Calculations on C₁₆H₁₀ [P2₁/c] with r2SCAN+rVV10 yield a shear modulus of 5.2 GPa, an elastic modulus of 13.4 GPa, a Poisson ratio of 0.28, a theoretical density of 1.26 g/cm³, an inverse volume compressibility of 9.7 GPa and an A^U of 0.61.
Calculations on Sc6Co2Si [Immm] with r2SCAN meta-GGA yield a shear modulus of 45 GPa and an elastic modulus of 114 GPa.
Calculations on FeCoAlSi [Pmmm] with r2SCAN meta-GGA yield a shear modulus of 157 GPa, an elastic modulus of 384 GPa, a Poisson ratio of 0.22, a theoretical density of 6.61 g/cm³, an inverse volume compressibility of 229 GPa and an A^U of 0.04.
Calculations on La₂RhCu₃ [Pmm2] with r2SCAN meta-GGA yield a shear modulus of 14.2 GPa, an elastic modulus of 40.1 GPa, a Poisson ratio of 0.42, a theoretical density of 7.57 g/cm³, an inverse volume compressibility of 77.8 GPa and an A^U of 2.2.
Calculations on YNiPd [Imma] with r2SCAN meta-GGA yield a shear modulus of 46.0 GPa, an elastic modulus of 123 GPa, a Poisson ratio of 0.34, a theoretical density of 8.32 g/cm³, an inverse volume compressibility of 130 GPa and an A^U of 0.37.
With r2SCAN+rVV10, we obtain for In8BiAs7 [F-43m] a shear modulus of 26 GPa and an elastic modulus of 68 GPa.
Calculations on orthorhombic CuTa₂O₆ [Pmmm] with r2SCAN meta-GGA yield a shear modulus of 103 GPa, an elastic modulus of 262 GPa, a Poisson ratio of 0.28, a theoretical density of 8.15 g/cm³, an inverse volume compressibility of 194 GPa and an A^U of 1.3.
Calculations on LaScPt [P4/nmm] with r2SCAN meta-GGA yield a shear modulus of 13.1 GPa, an elastic modulus of 37.1 GPa, a Poisson ratio of 0.42, a theoretical density of 8.42 g/cm³, an inverse volume compressibility of 78.7 GPa and an A^U of 2.7.
With r2SCAN meta-GGA, we obtain for Sc₂InN [P6₃/mmc] a shear modulus of 75.3 GPa, an elastic modulus of 184 GPa, a Poisson ratio of 0.22, a theoretical density of 5.30 g/cm³, an inverse volume compressibility of 108 GPa and an A^U of 0.05.
With r2SCAN meta-GGA, we obtain for Sr₂Ir [Fm-3m] a shear modulus of 17 GPa and an elastic modulus of 45 GPa.
Calculations on Y₃Bi₂Se [P-3m1] with r2SCAN+rVV10 yield a shear modulus of 41.1 GPa, an elastic modulus of 102 GPa, a Poisson ratio of 0.25, a theoretical density of 7.40 g/cm³, an inverse volume compressibility of 67.1 GPa and an A^U of 1.1.
Calculations on GdNiO3 [R-3c] with r2SCAN+U yield a shear modulus of 77.2 GPa, an elastic modulus of 204 GPa, a Poisson ratio of 0.32, a theoretical density of 8.19 g/cm³, an inverse volume compressibility of 187 GPa and an A^U of 0.21.
With r2SCAN meta-GGA, we obtain for Ca₃LaRh [C2/m] a shear modulus of 12.8 GPa, an elastic modulus of 32.7 GPa, a Poisson ratio of 0.28, a theoretical density of 3.41 g/cm³, an inverse volume compressibility of 24.2 GPa and an A^U of 0.31.
With r2SCAN+rVV10, we obtain for MgSb₂S₄ [R-3m] a shear modulus of 23 GPa and an elastic modulus of 59 GPa.
Calculations on Cu₂Ta₄O₁₁ [C2/c] with r2SCAN meta-GGA yield a shear modulus of 44.4 GPa, an elastic modulus of 124 GPa, a Poisson ratio of 0.39, a theoretical density of 8.18 g/cm³, an inverse volume compressibility of 192 GPa and an A^U of 7.8.
Calculations on Ca2Ag4Al5 [Fmmm] with r2SCAN meta-GGA yield a shear modulus of 36.9 GPa, an elastic modulus of 94.2 GPa, a Poisson ratio of 0.28, a theoretical density of 4.82 g/cm³, an inverse volume compressibility of 69.3 GPa and an A^U of 0.74.